Formula  Space group  Method  Remark  Result
monoclinic Al5InGa2P2As6  #6  PET-MAD-S 1.6 (machine-learned potential)  -  unit cell volume (16 atoms) 366.2 Å³; volume per atom 22.89 Å³
tetragonal Ag2Li2TiS4  #121  DFT (LDA)  -  unit cell volume 350.0 Å³; number of atoms in the cell 18; volume per atom 19.45 Å³
tetragonal ordered Cd0.5Zn0.5Se  #115  HSEsol  -  unit cell volume (4 atoms) 100.0 Å³
monoclinic Zn(OCN)2  #12  rev-vdW-DF2  -  cell volume (14 atoms) 173.7 Å³
B2 YRh  -  DFT-PBEsol  -  unit cell volume (2 atoms) 38.67 Å³
trigonal CsPmMnBr6  #149  r²SCAN+U+rVV10  -  unit-cell volume (9 atoms) 355.1 Å³; volume per atom 39.46 Å³
hexagonal CdCu  #187  DFT (r2SCAN)  doubtful  volume of the conventional unit cell (Z = 1) 32.29 Å³
rhombohedral RhSiSb  #166  r²SCAN+rVV10  -  volume of the unit cell (hexagonal axes) 332.8 Å³; number of formula units Z 6; volume per atom 18.49 Å³
orthorhombic Al2(B3O7)(OH)  #62  DFT (r2SCAN)  -  volume of the conventional unit cell (56 atoms) 700.0 Å³
rhombohedral antimony selenide  -  optB88-vdW  -  cell volume (hexagonal axes, 15 atoms) 426.5 Å³
tetragonal In2ZnSiTe4  #121  vdW-DF-cx  -  volume of the unit cell (16 atoms) 460.6 Å³
triclinic Ga2Si2S3O3  #1  DFT-PBEsol  -  unit cell volume 158.8 Å³; number of formula units Z 1
orthorhombic CaCuO2  #63  r²SCAN+U  -  cell volume V (16 atoms) 199.8 Å³
tetragonal B2In3N4P  #119  PET-OMAD-S (machine-learned potential)  -  unit cell volume (Z = 2) 251.2 Å³; volume per atom 12.56 Å³
hexagonal ReIr3  #194  DFT-PBEsol  -  cell volume V 112.8 Å³; number of formula units Z 2
tetragonal AlNb4  #87  PET-MAD-S 1.6 (machine-learned potential)  -  volume of the unit cell 177.8 Å³; number of atoms in the cell 10
orthorhombic SrCuZn2F8  #65  DFT (r2SCAN)  -  unit cell volume (24 atoms) 320.6 Å³
L12 Pt3Pb  #221  PW91  -  unit cell volume (4 atoms) 71.48 Å³
monoclinic BaMg2Sb2  #12  DFT (LDA)  -  unit cell volume 306.2 Å³; number of atoms in the cell 10
Rb3VTe4  I-43m  HSE03  -  volume of the unit cell 690.4 Å³; number of formula units Z 2
trigonal LaAl2Ge2  #164  PET-OMAD-S (machine-learned potential)  -  volume of the unit cell (Z = 1) 109.8 Å³
tetragonal Sr2TiFeO6  #123  DFT-PBEsol  -  conventional cell volume (10 atoms) 112.5 Å³
ZrWAg  P4/nmm  PET-OMAD-S (machine-learned potential)  -  unit-cell volume (6 atoms) 107.0 Å³
tetragonal LiNaBr2  #123  DFT-PBE  -  volume of the conventional unit cell 287.1 Å³; number of formula units Z 3